compound	space group	method	remark	result
orthorhombic Ca₅Si₂As₂	Cmce	r2SCAN+rVV10	-	cell volume V 919.8 Å³; number of formula units Z 4
monoclinic Ag₂Cu₂CrTe₄	C2/m	PET-OMat-S (machine-learned potential)	-	cell volume V (18 atoms) 406.5 Å³; volume per atom 22.58 Å³
monoclinic HfZrGe₂O₈	Pm	SevenNet-0 (machine-learned potential)	-	cell volume V 140.5 Å³; number of formula units Z 1
tetragonal ScZr₂Ru₅B₂	P4/mbm	DFT (r2SCAN)	-	cell volume V (20 atoms) 278.0 Å³
tetragonal BaWO₄	I4₁/amd	DFT (r2SCAN)	-	cell volume V 463.9 Å³; number of formula units Z 4
Ru13Sn3	Pm-3m	DFT (r2SCAN)	doubtful	cell volume V (Z = 1) 246.0 Å³
hexagonal Mg₄IrAuIn₂	P6̄m2	hybrid DFT (HSE06)	-	cell volume V (8 atoms) 160.3 Å³
tetragonal LiBa₄Ga₅Se₁₂	P4̄2₁c	rev-vdW-DF2	-	cell volume V (Z = 2) 1222 Å³; volume per atom 27.78 Å³